Simulation summary

crystal & symmetry & system & functional & remark & result \\
\hline
ZrCuSn$_{2}$ & P4/nmm, tetragonal & - & DFT (r2SCAN) & - & mean Zr Bader volume 16.1 Å3; mean Cu Bader volume 14.9 Å3; mean Sn Bader volume 24.6 Å3 \\
Ti5Te6Se2 & C2/m & - & hybrid DFT (HSE06) & - & max. abs. magnetic moment per Ti atom (within atomic spheres) 0.82 μ_B \\
MgMnB4 & P6/mmm & - & DFT (r2SCAN) & - & number of electrons in occupied 3d states per Mn atom 5.5; normalized first moment of the occupied Mn 3d projected density of states about E$_{F}$ -3.09 eV; number of electrons in occupied 2p states per B atom 2.8; normalized first moment of the occupied B 2p projected density of states about E$_{F}$ -4.80 eV \\
R-3m PdCoO2(0001) on R-3m KLaTe2(10-14) & - & - & r2SCAN+rVV10 with HSE06 band edges & this method failed a lab check: a barrier's change between two metals on one substrate & n-type barrier height 0.59 eV; p-type barrier height 1.37 eV \\
Sc$_{2}$TiZnN & P2/m, monoclinic & Zn-site In, 1 in 6 & mBEEF & doubtful: it includes the strain energy of another functional's geometry & energy of substitution -0.67 eV \\
InBiO$_{2}$ & R$\bar{3}$m, rhombohedral & - & DFT (r2SCAN) & - & volume per atom 16.8 Å^3/atom \\
Y$_{2}$Zn$_{16}$Ga & R3m, rhombohedral & - & DFT (r2SCAN) & - & C11 176 GPa; C12 56.6 GPa; C13 48.0 GPa; C33 196 GPa; C44 65.8 GPa; C14 -0.6 GPa \\
CeCmCl$_{5}$ & P2$_{1}$/m, monoclinic & - & r2SCAN+U & - & ⟨q$_{Bader}$⟩(Ce) 1.83 e; average QTAIM charge on Cm 1.83 e; ⟨q$_{Bader}$⟩(Cl) -0.73 e \\